Simulation summary

W$_3$Te$_2$Se$_4$ (P$\bar{6}$m2), point defect F$_\text{Se}$, site 2g at 0 0 0.41, in the growth that favours it most
functional: r2SCAN+rVV10 with HSE06 band edges
ΔE$_f$(q = 0) with the Fermi energy at the VBM: 2.09 eV
ΔE$_f$(q = -1) with the Fermi energy at the VBM: 3.24 eV

Li2CdSiS4 (Pmn21), N on S's site, site 2a at 0 0.69 0.34, in the growth that favours it most
functional: r2SCAN with HSE06 band edges
remark: further charges may be stable
ΔE$_f$(q = +2) with the Fermi energy at the VBM: 2.08 eV
ΔE$_f$(q = +1) with the Fermi energy at the VBM: 2.61 eV
ΔE$_f$(q = 0) with the Fermi energy at the VBM: 3.03 eV
ΔE$_f$(q = -1) with the Fermi energy at the VBM: 4.30 eV

AgBO$_2$ (silver metaborate) (Cc), point defect Cd$_\text{Ag}$, in equilibrium with the phases into which the crystal would decompose
functional: r2SCAN with HSE06 band edges
ΔE$_f$(q = 0) with the Fermi energy at the VBM: 2.62 eV
ΔE$_f$(q = -1) with the Fermi energy at the VBM: 3.52 eV

ilmenite-type LiNbO3 (R-3), interstitial O, in the growth that favours it most
functional: r2SCAN with HSE06 band edges
ΔE$_f$(q = +4) with the Fermi energy at the VBM: -2.27 eV
ΔE$_f$(q = +3) with the Fermi energy at the VBM: -1.59 eV
ΔE$_f$(q = +2) with the Fermi energy at the VBM: -0.58 eV
ΔE$_f$(q = +1) with the Fermi energy at the VBM: 0.68 eV
ΔE$_f$(q = 0) with the Fermi energy at the VBM: 2.24 eV
ΔE$_f$(q = -1) with the Fermi energy at the VBM: 5.86 eV

Sr$_2$GaTaO$_6$ (strontium gallium tantalate) (I4/m), point defect Cr$_\text{Ta}$, in the growth that favours it most
functional: r2SCAN with HSE06 band edges
ΔE$_f$(q = -1) with the Fermi energy at the VBM: 2.88 eV
ΔE$_f$(q = -2) with the Fermi energy at the VBM: 5.50 eV
ΔE$_f$(q = -3) with the Fermi energy at the VBM: 11.45 eV

Ga3O3(PO4) (R3m), interstitial Li, in the growth that favours it most
functional: r2SCAN with HSE06 band edges
ΔE$_f$(q = +1) with the Fermi energy at the VBM: -2.53 eV
ΔE$_f$(q = 0) with the Fermi energy at the VBM: 2.84 eV

Cd$_4$MgTe$_5$ (R3m), point defect V$_\text{Cd}$, site 3a at 0 0 0.2, in the growth that favours it most
functional: r2SCAN+rVV10 with HSE06 band edges
ΔE$_f$(q = +4) with the Fermi energy at the VBM: 2.42 eV
ΔE$_f$(q = +3) with the Fermi energy at the VBM: 1.86 eV
ΔE$_f$(q = +2) with the Fermi energy at the VBM: 1.71 eV
ΔE$_f$(q = +1) with the Fermi energy at the VBM: 2.12 eV
ΔE$_f$(q = 0) with the Fermi energy at the VBM: 1.94 eV
ΔE$_f$(q = -1) with the Fermi energy at the VBM: 2.11 eV

Zn$_2$SrBaO$_2$Se$_2$ (P3m1), point defect V$_\text{Se}$, site 1a at 0 0 0.7, in the growth that favours it most
functional: r2SCAN with HSE06 band edges
ΔE$_f$(q = +2) with the Fermi energy at the VBM: -1.74 eV
ΔE$_f$(q = +1) with the Fermi energy at the VBM: 0.28 eV
ΔE$_f$(q = 0) with the Fermi energy at the VBM: 1.85 eV
ΔE$_f$(q = -1) with the Fermi energy at the VBM: 4.83 eV
ΔE$_f$(q = -2) with the Fermi energy at the VBM: 8.05 eV

Ga$_2$SiS (I$\bar{4}$2d), point defect V$_\text{S}$, in the growth that favours it most
functional: r2SCAN with HSE06 band edges
remark: further charges may be stable
ΔE$_f$(q = +2) with the Fermi energy at the VBM: 0.69 eV
ΔE$_f$(q = +1) with the Fermi energy at the VBM: 1.45 eV
ΔE$_f$(q = 0) with the Fermi energy at the VBM: 1.85 eV
ΔE$_f$(q = -1) with the Fermi energy at the VBM: 3.27 eV
ΔE$_f$(q = -2) with the Fermi energy at the VBM: 4.38 eV

PbUO$_8$Se$_2$ (Pmc2$_1$), point defect N$_\text{O}$, site 4c at 0.35 0.35 0.61, in the growth that favours it most
functional: r2SCAN with HSE06 band edges
ΔE$_f$(q = +3) with the Fermi energy at the VBM: 0.76 eV
ΔE$_f$(q = 0) with the Fermi energy at the VBM: 4.20 eV
ΔE$_f$(q = -1) with the Fermi energy at the VBM: 5.61 eV

SnSrSi$_3$O$_9$ (P$\bar{6}$c2), point defect Al$_\text{Si}$, in the growth that favours it most
functional: r2SCAN with HSE06 band edges
remark: further charges may be stable
ΔE$_f$(q = 0) with the Fermi energy at the VBM: 1.94 eV
ΔE$_f$(q = -1) with the Fermi energy at the VBM: 3.91 eV

DyMoO4Cl (C2/m), O vacancy, site 4i at 0.46 0 0.2, in the growth that favours it most
functional: r2SCAN with HSE06 band edges
remark: further charges may be stable
ΔE$_f$(q = +2) with the Fermi energy at the VBM: -2.68 eV
ΔE$_f$(q = +1) with the Fermi energy at the VBM: -0.28 eV
ΔE$_f$(q = 0) with the Fermi energy at the VBM: 2.88 eV

stibnite (diantimony trisulfide), point defect S$_\text{i}$, in the growth that favours it most
functional: r2SCAN+rVV10 with HSE06 band edges
remark: further charges may be stable
ΔE$_f$(q = +4) with the Fermi energy at the VBM: -1.22 eV
ΔE$_f$(q = +3) with the Fermi energy at the VBM: -0.58 eV
ΔE$_f$(q = +2) with the Fermi energy at the VBM: 0.04 eV
ΔE$_f$(q = +1) with the Fermi energy at the VBM: 0.87 eV
ΔE$_f$(q = 0) with the Fermi energy at the VBM: 0.98 eV
ΔE$_f$(q = -2) with the Fermi energy at the VBM: 3.37 eV

Sn$_2$Ba$_3$ (P4$_3$2$_1$2), point defect C$_\text{Sn}$, in the growth that favours it most
functional: r2SCAN with HSE06 band edges
ΔE$_f$(q = +2) with the Fermi energy at the VBM: 3.50 eV
ΔE$_f$(q = +1) with the Fermi energy at the VBM: 3.44 eV
ΔE$_f$(q = 0) with the Fermi energy at the VBM: 3.79 eV
ΔE$_f$(q = -1) with the Fermi energy at the VBM: 4.39 eV

alpha-zinc pyrovanadate, point defect Pm$_\text{Zn}$, in the growth that favours it most
functional: r2SCAN with HSE06 band edges
remark: further charges may be stable
ΔE$_f$(q = +1) with the Fermi energy at the VBM: -1.38 eV
ΔE$_f$(q = 0) with the Fermi energy at the VBM: 1.61 eV

antimonselite (diantimony triselenide), point defect Mg$_\text{Sb}$, site 4c at 0.03 0.25 0.17, in the growth that favours it most
functional: r2SCAN+rVV10 with HSE06 band edges
ΔE$_f$(q = +1) with the Fermi energy at the VBM: 0.55 eV
ΔE$_f$(q = -1) with the Fermi energy at the VBM: 1.12 eV

BiYO$_3$ (Pnma), point defect Bi$_\text{i}$, in the growth that favours it most
functional: r2SCAN with HSE06 band edges
remark: further charges may be stable
ΔE$_f$(q = -2) with the Fermi energy at the VBM: 11.30 eV
ΔE$_f$(q = -3) with the Fermi energy at the VBM: 13.46 eV

BiGa2S4 (P4/nnc), F on S's site, in the growth that favours it most
functional: r2SCAN with HSE06 band edges
remark: further charges may be stable
ΔE$_f$(q = +1) with the Fermi energy at the VBM: -0.71 eV
ΔE$_f$(q = 0) with the Fermi energy at the VBM: 1.65 eV
ΔE$_f$(q = -1) with the Fermi energy at the VBM: 3.55 eV

Bi$_7$Ba$_{10}$Sb$_3$O$_{30}$ (P$\bar{1}$), point defect H$_\text{i}$, in the growth that favours it most
functional: r2SCAN with HSE06 band edges
remark: further charges may be stable
ΔE$_f$(q = -1) with the Fermi energy at the VBM: 2.29 eV

ZnLaSbO (P4/nmm), point defect V$_\text{O}$, in the growth that favours it most
functional: r2SCAN with HSE06 band edges
remark: further charges may be stable
ΔE$_f$(q = +2) with the Fermi energy at the VBM: 1.49 eV
ΔE$_f$(q = +1) with the Fermi energy at the VBM: 1.01 eV

CaTiSiO$_5$ (calcium titanosilicate) (C2/c), point defect Si$_\text{Ti}$, in the growth that favours it most
functional: r2SCAN with HSE06 band edges
ΔE$_f$(q = +3) with the Fermi energy at the VBM: -1.97 eV

zinc rhodate spinel, point defect Rh$_\text{Zn}$, in the growth that favours it most
functional: r2SCAN with HSE06 band edges
ΔE$_f$(q = 0) with the Fermi energy at the VBM: 1.24 eV
ΔE$_f$(q = -1) with the Fermi energy at the VBM: 3.55 eV
ΔE$_f$(q = -3) with the Fermi energy at the VBM: 9.63 eV

ZnMgS$_2$ (P$\bar{4}$m2), point defect Al$_\text{Zn}$, in the growth that favours it most
functional: r2SCAN with HSE06 band edges
ΔE$_f$(q = +1) with the Fermi energy at the VBM: -2.42 eV
ΔE$_f$(q = 0) with the Fermi energy at the VBM: 1.32 eV
ΔE$_f$(q = -1) with the Fermi energy at the VBM: 5.44 eV

diopside (calcium magnesium disilicate) (C2/c), point defect F$_\text{O}$, site 8f at 0.14 0.25 0.68, in the growth that favours it most
functional: r2SCAN with HSE06 band edges
ΔE$_f$(q = +1) with the Fermi energy at the VBM: -3.18 eV
ΔE$_f$(q = 0) with the Fermi energy at the VBM: 3.03 eV
ΔE$_f$(q = -1) with the Fermi energy at the VBM: 8.14 eV